Calculated properties

SnGe2Si in Pna21 | r2SCAN meta-GGA | unit-cell volume (16 atoms) 393.9 Å³ | volume per atom 24.62 Å³
Ti3W2Rh in P4/mmm | PET-MAD-S 1.6 (machine-learned potential) | unit-cell volume (6 atoms) 93.07 Å³
K4As2O7 in P1 | DFT (PBE) | unit-cell volume 236.5 Å³ | number of atoms in the cell 13 | volume per atom 18.19 Å³
V2Mo in I4/mmm | PET-OMAD-S (machine-learned potential) | unit-cell volume 82.02 Å³ | number of atoms in the cell 6
WMo2 in Fmmm | DFT (PBEsol) | unit-cell volume (Z = 4) 185.9 Å³
Mg2NiPd in P4/mmm | r2SCAN meta-GGA | unit-cell volume (Z = 1) 58.96 Å³
VNi2 in Cmcm | HSE06 hybrid DFT (remark: doubtful) | unit-cell volume (12 atoms) 134.6 Å³
ZrAlGa2 in P4/mmm | SevenNet-l3i5 (machine-learned potential) | unit-cell volume (Z = 1) 69.11 Å³
VGeSi in Fdd2 | AM05 | unit-cell volume (24 atoms) 319.9 Å³
SrS2 in Immm | DFT (PBEsol) | unit-cell volume 153.1 Å³ | number of atoms in the cell 6
LaMg3InAs4 in P6_3mc | r2SCAN+rVV10 | unit-cell volume 466.7 Å³ | number of formula units Z 2
Sr2TiSnO6 in P4/mmm | DFT (PBE) | unit-cell volume 132.4 Å³ | number of atoms in the cell 10